| compound | symmetry | case | theory | remark | result |
|---|---|---|---|---|---|
| LiNbO3-type zinc metatitanate | - | V_O center | HSE06 hybrid DFT | - | transition level (+2/0) above Ev 3.37 eV; transition level (+2/0) below Ec 1.20 eV; acceptor level (0/−1) above Ev 3.98 eV; acceptor level (0/−1) below Ec 0.59 eV |
| hexagonal BaAl(BO3)F2 (barium aluminum borate difluoride) | P-62c | Si_Al center | r2SCAN with HSE06 band edges | further charges may be stable | transition level (+1/−1) above Ev 6.45 eV; transition level (+1/−1) below Ec 1.85 eV |